First-principles data

r²SCAN+rVV10 predicts that rubidium potassium calcium bromide (Rb3K3CaBr8) (space group R-3m) has an electron occupation of the 4p subshell per rubidium atom of 6.0, an occupied Rb 4p band centre relative to the VBM of -8.74 eV, an electron occupation of the 3p subshell per potassium atom of 6.0, an occupied K 3p band centre relative to the VBM of -11.41 eV, an electron occupation of the 4p subshell per bromine atom of 5.8 and an occupied Br 4p band centre relative to the VBM of -0.54 eV.